Simulation summary

## Sr$_{4}$Rh$_{3}$Zn (Pmm2)
r2SCAN results
energy above the hull (EAH): 34 meV/atom
E$_{coh}$: 3.41 eV atom⁻¹
Fermi-level density of states: 0.51 per eV per atom
unrenormalised electronic heat capacity coefficient: 9.60 mJ/(mol K²)
calculated density: 5.39 g cm⁻³

## NiRhTe6 (R-3)
r2SCAN results
energy above the hull (EAH): 107 meV/atom
E$_{coh}$: 3.12 eV atom⁻¹
Fermi-level density of states: 0.57 per eV per atom
unrenormalised electronic heat capacity coefficient: 10.80 mJ/(mol K²)
calculated density: 7.84 g cm⁻³
formation energy with SOC: -0.159 eV atom⁻¹

## MoMnB2 (No. 38)
r2SCAN results
energy above the hull (EAH): 8 meV/atom
E$_{coh}$: 5.80 eV atom⁻¹
Fermi-level density of states: 0.22 per eV per atom
unrenormalised electronic heat capacity coefficient: 2.08 mJ/(mol K²)
calculated density: 7.49 g cm⁻³

## Yb$_{2}$Pd$_{2}$In (P4/mbm)
r2SCAN results
energy above the hull (EAH): 3 meV/atom
E$_{coh}$: 3.76 eV atom⁻¹
Fermi-level density of states: 0.82 per eV per atom
unrenormalised electronic heat capacity coefficient: 9.65 mJ/(mol K²)
calculated density: 10.27 g cm⁻³
formation energy with SOC: -0.851 eV atom⁻¹

## MgCoRh2C (P4/mmm)
r2SCAN results
energy above the hull (EAH): 38 meV/atom
E$_{coh}$: 5.18 eV atom⁻¹
Fermi-level density of states: 0.38 per eV per atom
unrenormalised electronic heat capacity coefficient: 4.45 mJ/(mol K²)
calculated density: 8.06 g cm⁻³

## RuPt$_{2}$Au (P4/mmm)
PBEsol+DMFT results
Sommerfeld parameter γ: 12.628 mJ/(mol K²)

## ilmenite-type ZnTiO3 (R-3)
r2SCAN results
molar heat capacity at constant volume at 50 K: 11.5 J/(mol K)
molar heat capacity at constant volume at 100 K: 36.0 J/(mol K)
molar heat capacity at constant volume at 200 K: 74.5 J/(mol K)
molar heat capacity at constant volume at 298 K: 95.0 J/(mol K)
molar heat capacity at constant volume at 600 K: 115.5 J/(mol K)
molar heat capacity at constant volume at 1000 K: 121.5 J/(mol K)

## RbLaSeS (R3m)
r2SCAN+rVV10 results
molar heat capacity at constant volume at 50 K: 43.2 J/(mol K)
molar heat capacity at constant volume at 100 K: 75.2 J/(mol K)
molar heat capacity at constant volume at 200 K: 92.4 J/(mol K)
molar heat capacity at constant volume at 298 K: 96.4 J/(mol K)
molar heat capacity at constant volume at 600 K: 98.8 J/(mol K)
molar heat capacity at constant volume at 1000 K: 99.6 J/(mol K)

## La8GeAs3Te4 (R-3m)
r2SCAN+rVV10 results
energy above the hull (EAH): 0.0 meV/atom
E$_{coh}$: 5.38 eV atom⁻¹
Fermi-level density of states: 0.41 per eV per atom
unrenormalised electronic heat capacity coefficient: 15.5 mJ/(mol K²)
calculated density: 6.28 g cm⁻³
formation energy with SOC: -1.812 eV atom⁻¹

## CsVF4 (P2/c)
r2SCAN+U results
molar heat capacity at constant volume at 50 K: 39.0 J/(mol K)
molar heat capacity at constant volume at 100 K: 74.4 J/(mol K)
molar heat capacity at constant volume at 200 K: 111.6 J/(mol K)
molar heat capacity at constant volume at 298 K: 128.4 J/(mol K)
molar heat capacity at constant volume at 600 K: 143.4 J/(mol K)
molar heat capacity at constant volume at 1000 K: 147.6 J/(mol K)

## Sc2InYN4 (R-3m)
PET-OMAD-S (machine-learned potential) results
lowest ω$_{opt}$(Γ) (< 0 if imaginary): 101.2 cm⁻¹
average linear CTE at 300 K: 10.33 10⁻⁶/K
linear thermal expansivity normal to the c-axis at 300 K: 10.60 10⁻⁶/K
linear expansion coefficient α$_{∥c}$ at 300 K: 9.791 10⁻⁶/K
mean Gruneisen parameter ⟨γ⟩ (300 K): 2.024
C$_{p}$ at 300 K: 163.44 J/(mol K)

## MnFe$_{2}$Ni$_{9}$ (P4/mmm)
r2SCAN results
energy above the hull (EAH): 0.0 meV/atom
E$_{coh}$: 4.70 eV atom⁻¹
Fermi-level density of states: 0.46 per eV per atom
unrenormalised electronic heat capacity coefficient: 13.1 mJ/(mol K²)
calculated density: 8.77 g cm⁻³

## Ba$_{3}$Nb$_{2}$O$_{7}$ (I4/mmm)
r2SCAN results
energy above the hull (EAH): 0.0 meV/atom
E$_{coh}$: 6.31 eV atom⁻¹
Fermi-level density of states: 0.23 per eV per atom
unrenormalised electronic heat capacity coefficient: 6.5 mJ/(mol K²)
calculated density: 6.50 g cm⁻³

## glassy Al$_{0.8}$Mg$_{0.14}$Zr$_{0.06}$O$_{1.46}$
r2SCAN+rVV10 results
remark: a learned potential made the glass
lattice vibrational entropy at 300 K: 1.66 k_B per atom
zero point energy E$_{ZP}$: 87.7 meV/atom

## La$_{4}$PtAg$_{2}$In (R$\bar{3}$m)
r2SCAN results
energy above the hull (EAH): 17 meV/atom
E$_{coh}$: 4.31 eV atom⁻¹
Fermi-level density of states: 0.72 per eV per atom
unrenormalised electronic heat capacity coefficient: 13.60 mJ/(mol K²)
calculated density: 8.16 g cm⁻³
formation energy with SOC: -0.610 eV atom⁻¹

## FeCu$_{2}$Al$_{4}$ (R$\bar{3}$m)
PBEsol+DMFT results
Sommerfeld parameter γ: 7.049 mJ/(mol K²)

## Ti$_{3}$B$_{2}$ (P4/mbm)
r2SCAN results
molar heat capacity at constant volume at 50 K: 6.0 J/(mol K)
molar heat capacity at constant volume at 100 K: 34.0 J/(mol K)
molar heat capacity at constant volume at 200 K: 77.5 J/(mol K)
molar heat capacity at constant volume at 298 K: 98.0 J/(mol K)
molar heat capacity at constant volume at 600 K: 117.0 J/(mol K)
molar heat capacity at constant volume at 1000 K: 121.5 J/(mol K)

## Sc$_{3}$Co$_{7}$Zn$_{2}$ (R$\bar{3}$m)
r2SCAN results
energy above the hull (EAH): 19 meV/atom
E$_{coh}$: 4.23 eV atom⁻¹
Fermi-level density of states: 0.66 per eV per atom
unrenormalised electronic heat capacity coefficient: 18.6 mJ/(mol K²)
calculated density: 6.80 g cm⁻³

## In$_{2}$Cr$_{2}$F$_{7}$ (Cmmm)
r2SCAN+U results
energy above the hull (EAH): 197 meV/atom
Fermi-level density of states: 0.15 per eV per atom
unrenormalised electronic heat capacity coefficient: 3.8 mJ/(mol K²)
calculated density: 5.03 g cm⁻³

## BaPtH4 (Immm)
r2SCAN results
vib. entropy (50 K): 23.4 J/(mol K)
vib. entropy (100 K): 52.2 J/(mol K)
vib. entropy (200 K): 89.4 J/(mol K)
vib. entropy (298 K): 117.0 J/(mol K)
vib. entropy (600 K): 181.8 J/(mol K)
vib. entropy (1000 K): 243.0 J/(mol K)

## Si$_{5}$O(AsO$_{4}$)$_{6}$ (R$\bar{3}$)
r2SCAN, harmonic results
high-to-low edge ratio of the lowest-lying vibrational band gap at the r2SCAN level (1 if no gap opens): 1.1
zero-point energy E$_{ZP}$ from r2SCAN phonons: 92.1 meV/atom
phonon entropy at 298 K calculated with r2SCAN: 522 J/(mol K)

## Au$_{2}$InGaSe$_{4}$ (I$\bar{4}$)
r2SCAN+rVV10 results
energy above the hull (EAH): 114 meV/atom
E$_{coh}$: 3.36 eV atom⁻¹
Fermi-level density of states: 0.007 per eV per atom
unrenormalised electronic heat capacity coefficient: 0.128 mJ/(mol K²)
calculated density: 7.24 g cm⁻³
formation energy with SOC: -0.331 eV atom⁻¹

## EuPb (P4/mmm)
r2SCAN results
energy above the hull (EAH): 0.0 meV/atom
E$_{coh}$: 3.21 eV atom⁻¹
Fermi-level density of states: 0.42 per eV per atom
unrenormalised electronic heat capacity coefficient: 2.00 mJ/(mol K²)
calculated density: 9.54 g cm⁻³
formation energy with SOC: -0.747 eV atom⁻¹

## RbNaTl4 (P6/mmm)
r2SCAN results
energy above the hull (EAH): 9 meV/atom
E$_{coh}$: 1.83 eV atom⁻¹
Fermi-level density of states: 0.47 per eV per atom
unrenormalised electronic heat capacity coefficient: 6.66 mJ/(mol K²)
calculated density: 7.45 g cm⁻³
formation energy with SOC: -0.185 eV atom⁻¹

## solid AuSn$_{2}$
r2SCAN results
volume change on formation from the elements: 1.76 %
ΔH$_{f}$: -49.59 kJ/mol
E$_{hull}$ (compound itself excluded from the hull): -12.39 kJ/mol
Young's modulus: 70.400 GPa
modulus of hydrostatic compression: 67.3 GPa
polycrystalline shear modulus: 26.5 GPa

## WP$_{3}$O$_{9}$ (Cc)
r2SCAN+U results
molar heat capacity at constant volume at 50 K: 36 J/(mol K)
molar heat capacity at constant volume at 100 K: 84 J/(mol K)
molar heat capacity at constant volume at 200 K: 156 J/(mol K)
molar heat capacity at constant volume at 298 K: 203 J/(mol K)
molar heat capacity at constant volume at 600 K: 273 J/(mol K)
molar heat capacity at constant volume at 1000 K: 303 J/(mol K)

## HoTl (Pm$\bar{3}$m)
r2SCAN results
vib. entropy (50 K): 27.4 J/(mol K)
vib. entropy (100 K): 55.6 J/(mol K)
vib. entropy (200 K): 88.2 J/(mol K)
vib. entropy (298 K): 107.8 J/(mol K)
vib. entropy (600 K): 142.6 J/(mol K)
vib. entropy (1000 K): 168.0 J/(mol K)

## Sr$_{2}$Au$_{3}$Zn$_{6}$ (P$\bar{6}$2m)
r2SCAN results
energy above the hull (EAH): 51 meV/atom
E$_{coh}$: 2.48 eV atom⁻¹
Fermi-level density of states: 0.39 per eV per atom
unrenormalised electronic heat capacity coefficient: 10.0 mJ/(mol K²)
calculated density: 8.51 g cm⁻³
formation energy with SOC: -0.429 eV atom⁻¹

## CaBi$_{2}$SnO$_{8}$ (Cmmm)
r2SCAN results
vib. entropy (50 K): 19 J/(mol K)
vib. entropy (100 K): 68 J/(mol K)
vib. entropy (200 K): 170 J/(mol K)
vib. entropy (298 K): 256 J/(mol K)
vib. entropy (600 K): 438 J/(mol K)
vib. entropy (1000 K): 584 J/(mol K)

## La5CoIrAu2 (Cmc21)
r2SCAN results
energy above the hull (EAH): 95 meV/atom
E$_{coh}$: 4.83 eV atom⁻¹
Fermi-level density of states: 0.78 per eV per atom
unrenormalised electronic heat capacity coefficient: 16.47 mJ/(mol K²)
calculated density: 8.99 g cm⁻³
formation energy with SOC: -0.571 eV atom⁻¹

## Sr3MgSi2O8 (C2/c)
r2SCAN results
molar heat capacity at constant volume at 50 K: 46 J/(mol K)
molar heat capacity at constant volume at 100 K: 119 J/(mol K)
molar heat capacity at constant volume at 200 K: 207 J/(mol K)
molar heat capacity at constant volume at 298 K: 256 J/(mol K)
molar heat capacity at constant volume at 600 K: 315 J/(mol K)
molar heat capacity at constant volume at 1000 K: 336 J/(mol K)

## YScFe2Ge2C (Cm)
r2SCAN results
energy above the hull (EAH): 16 meV/atom
E$_{coh}$: 5.23 eV atom⁻¹
Fermi-level density of states: 0.36 per eV per atom
unrenormalised electronic heat capacity coefficient: 5.88 mJ/(mol K²)
calculated density: 6.08 g cm⁻³